Sr2Pd4GaSn3 in P-4m2 / r2SCAN / Poisson ratio: 0.40 / density: 7.57 g/cm³ / hydrostatic bulk modulus: 81.2 GPa / bulk over shear modulus: 4.54